Simulation summary

crystal & space group & functional & result \\
\hline
SrIn2TiO6 & R32 & AM05 & cell volume V (hexagonal axes) 399.9 Å³; number of formula units Z 3; volume per atom 13.33 Å³ \\
Hg2Th & P63/mmc & r2SCAN & cell volume V 155.3 Å³; number of atoms in the cell 6; volume per atom 25.88 Å³ \\